First-principles data

Q: What does DFT (r2SCAN) give for rhombohedral Ge$_{8}$S$_{3}$SeTe$_{4}$ [R$\bar{3}$m]?
A: The D$_{calc}$ is 5.620 g/cm^3, the ⟨d$_{NN}$⟩ is 2.812 Å, the a-axis lattice constant is 8.107 Å, the lattice constant c is 19.73 Å and the Ge-site bond length averaged over the 6 nearest neighbours is 2.863 Å.

Q: What does DFT (r2SCAN) give for monoclinic Sc$_{6}$HfZrO$_{2}$ [Cm]?
A: The D$_{calc}$ is 4.983 g/cm^3, the ⟨d$_{NN}$⟩ is 2.310 Å, the a-axis lattice constant is 10.31 Å, the lattice parameter b is 6.465 Å, the lattice constant c is 5.712 Å and the conventional-cell β is 90.02 degrees.

Task: estimate the DFT (r2SCAN) result for monoclinic TiGeO$_{4}$ [P2$_{1}$/c].
Answer: D$_{calc}$ 5.18 g/cm^3 and cohesion energy 5.85 eV per atom

Task: estimate the r²SCAN+rVV10 result for non-crystalline Si$_{0.5}$Al$_{0.4}$Ge$_{0.1}$O$_{1.8}$ (remark: a learned potential made the glass).
Answer: material density 2.74 g/cm^3

Task: estimate the r²SCAN+rVV10 result for Cs2Sb [Pnma].
Answer: D$_{calc}$ 4.54 g/cm^3 and cohesion energy 2.07 eV per atom

Task: estimate the r²SCAN+rVV10 result for orthorhombic BiSbTe [Pnma].
Answer: D$_{calc}$ 7.67 g/cm^3, formation energy ΔE$_{cp}$ relative to the most competing phases 64 meV atom⁻¹, cohesion energy 2.70 eV per atom and total density of states (TDOS) at E$_{F}$ 0.02 per eV per atom

Q: What does DFT (r2SCAN) give for cubic Pr$_{3}$Cu$_{3}$Sb$_{4}$ [I$\bar{4}$3d]?
A: The D$_{calc}$ is 7.75 g/cm^3 and the formation energy ΔE$_{cp}$ relative to the most competing phases is 2 meV atom⁻¹.

Task: estimate the hybrid DFT (HSE06) result for monoclinic ZnGa$_{2}$SeTe$_{3}$ [C2].
Answer: D$_{calc}$ 5.408 g/cm^3, ⟨d$_{NN}$⟩ 2.545 Å, a-axis lattice constant 8.478 Å, lattice parameter b 11.60 Å, lattice constant c 8.323 Å and conventional-cell β 90.31 degrees

Q: What does DFT (r2SCAN) give for YAlO3 [Pnma]?
A: The D$_{calc}$ is 5.35 g/cm^3, the formation energy ΔE$_{cp}$ relative to the most competing phases is -2 meV atom⁻¹ and the cohesion energy is 6.88 eV per atom.
Measurements on it find a density of 5.37 g/cm³ (298 K, Ce-activated).

Q: What does DFT (r2SCAN) give for orthorhombic SrNi$_{4}$Si [Pnma]?
A: The D$_{calc}$ is 6.54 g/cm^3, the formation energy ΔE$_{cp}$ relative to the most competing phases is 24 meV atom⁻¹, the cohesion energy is 4.49 eV per atom and the total density of states (TDOS) at E$_{F}$ is 0.60 per eV per atom.

Q: What does DFT (r2SCAN) give for cubic Na$_{4}$NbB$_{3}$N$_{6}$ [Im$\bar{3}$m]?
A: The D$_{calc}$ is 3.06 g/cm^3 and the cohesion energy is 4.99 eV per atom.

Q: What does DFT (r2SCAN) give for hexagonal ScMoN$_{2}$ [P6$_{3}$/mmc]?
A: The D$_{calc}$ is 6.72 g/cm^3, the formation energy ΔE$_{cp}$ relative to the most competing phases is 129 meV atom⁻¹, the cohesion energy is 6.03 eV per atom and the total density of states (TDOS) at E$_{F}$ is 0.76 per eV per atom.